First-principles data

AuZr3P (space group #63); r2SCAN; energy above hull 57 meV/atom; cohesive energy 5.67 eV/atom; states at Fermi level 0.82 per eV per atom; unenhanced Sommerfeld coefficient 9.65 mJ/(mol K²); density 8.08 g/cm³; formation energy with spin-orbit coupling -0.921 eV/atom
VAg8S6 (space group #31); r2SCAN; energy above hull 14 meV/atom; cohesive energy 3.33 eV/atom; states at Fermi level 0.11 per eV per atom; unenhanced Sommerfeld coefficient 4.1 mJ/(mol K²); density 6.11 g/cm³
Y5Ir4Cu (space group P4/mmm); r2SCAN; energy above hull 30 meV/atom; cohesive energy 6.05 eV/atom; states at Fermi level 0.34 per eV per atom; unenhanced Sommerfeld coefficient 7.9 mJ/(mol K²); density 10.51 g/cm³; formation energy with spin-orbit coupling -0.731 eV/atom
Sn7Cu2Sr6 (space group #12); r2SCAN; energy above hull 33 meV/atom; cohesive energy 3.38 eV/atom; states at Fermi level 0.37 per eV per atom; unenhanced Sommerfeld coefficient 13.1 mJ/(mol K²); density 5.47 g/cm³; formation energy with spin-orbit coupling -0.624 eV/atom